Ni₆Gd₃Si₂(110) surface [Im3̄m]
functional: RPBE
RPBE ΔE_ads(*O): -2.921 eV